r²SCAN gives CoN3Sr3 (P63/m, hexagonal) a field gradient Vzz (Sr) of 10.1 ×10²¹ V/m², a field gradient's asymmetry (Sr) of 0.05, a quadrupole coupling size (Sr) of 74.7 MHz, a highest NQR line (Sr) of 12.4 MHz, a field gradient Vzz (Co) of 9.82 ×10²¹ V/m² and a field gradient's asymmetry (Co) of 0.05.

r2SCAN+rVV10 predicts that Ce2PbRb2S6 (C2/m, monoclinic) has a field gradient Vzz (Rb) of -4.46 ×10²¹ V/m², a field gradient's asymmetry (Rb) of 0.47, a quadrupole coupling size (Rb) of 14.4 MHz, a highest NQR line (Rb) of 7.46 MHz, a field gradient Vzz (Pb) of -5.12 ×10²¹ V/m² and a field gradient's asymmetry (Pb) of 0.88.